Calculated properties

Calculations on amorphous Al59B36Si5 oxide with r²SCAN with HSE06's shift (remark: a learned potential made the glass) yield a calculated E_Tauc of 6.562 eV and a n at 633 nm of 1.606.
With r²SCAN with HSE06's shift, we obtain for amorphous Ge46In16Se38 (remark: a learned potential made the glass; this method failed a lab check: Tauc gap, between like materials) a calculated E_Tauc of 0.409 eV.
With r²SCAN with HSE06's shift, we obtain for amorphous Si-Al-Zr-O-N (cation ratio Si:Al:Zr = 74:18:8, N/(N+O) = 0.74) (remark: a learned potential made the glass) a calculated E_Tauc of 3.776 eV and a n at 633 nm of 1.988.
With r²SCAN with HSE06's shift, we obtain for amorphous As–Se–S (7 at.% As, 73 at.% Se and 20 at.% S) (remark: a learned potential made the glass; this method failed a lab check: Tauc gap, between like materials) a calculated E_Tauc of 1.567 eV.
With r²SCAN with HSE06's shift, we obtain for amorphous Si₀.₆₉Al₀.₃₁Ox (remark: a learned potential made the glass) a calculated E_Tauc of 6.666 eV and a n at 633 nm of 1.502.
Calculations on amorphous Hf₀.₆₁Sc₀.₃₉Ox with r²SCAN with HSE06's shift (remark: a learned potential made the glass) yield a calculated E_Tauc of 5.493 eV and a n at 633 nm of 2.094.
With r²SCAN with HSE06's shift, we obtain for amorphous Al38Hf36La26 oxide (remark: a learned potential made the glass) a calculated E_Tauc of 5.73 eV and a n at 633 nm of 1.936.
With r²SCAN with HSE06's shift, we obtain for amorphous Hf83Pb12Si5 oxide (remark: a learned potential made the glass) a calculated E_Tauc of 4.481 eV and a n at 633 nm of 2.091.
With r²SCAN with HSE06's shift, we obtain for amorphous SiBaOx (Si:Ba = 84:16) (remark: a learned potential made the glass) a calculated E_Tauc of 6.510 eV and a n at 633 nm of 1.546.
Calculations on amorphous zirconium titanium oxide (Ti/(Zr+Ti) = 0.05) with r²SCAN with HSE06's shift (remark: a learned potential made the glass) yield a calculated E_Tauc of 4.63 eV and a n at 633 nm of 2.234.
With r²SCAN with HSE06's shift, we obtain for amorphous Hf35Al30Ta22Zr13 oxide (remark: a learned potential made the glass) a calculated E_Tauc of 4.95 eV and a n at 633 nm of 2.020.
With r²SCAN with HSE06's shift, we obtain for amorphous HfYOx (Hf:Y = 79:21) (remark: a learned potential made the glass) a calculated E_Tauc of 5.468 eV and a n at 633 nm of 2.068.